diffusion Monte Carlo on cohesion (with LDA's fixed nodes) run on Sc2SeS2 [C2/c] finished: diffusion Monte Carlo cohesive energy = 5.27 eV atom⁻¹
diffusion Monte Carlo on cohesion (with LDA's fixed nodes) run on ScSbO3 [R-3] finished: diffusion Monte Carlo cohesive energy = 5.55 eV atom⁻¹
diffusion Monte Carlo on cohesion (with LDA's fixed nodes) run on vacancy-ordered double perovskite Rb2ZrI6 [Fm-3m] finished: diffusion Monte Carlo cohesive energy = 3.16 eV atom⁻¹
diffusion Monte Carlo on cohesion (with LDA's fixed nodes) run on PbZrO4 [I41/a] finished: diffusion Monte Carlo cohesive energy = 5.73 eV atom⁻¹
diffusion Monte Carlo on cohesion (with LDA's fixed nodes) run on two-layer pseudowollastonite (CaSiO3) finished: diffusion Monte Carlo cohesive energy = 6.24 eV atom⁻¹